Calculated properties

[PET-MAD-S 1.6 (machine-learned potential)] Zn5Ca in F-43m: volume of the conventional unit cell = 408.4 Å³, number of atoms in the cell = 24
[DFT-r2SCAN] PdZr8 in I4/mmm: volume of the conventional unit cell (Z = 2) = 392.7 Å³, volume per atom = 21.81 Å³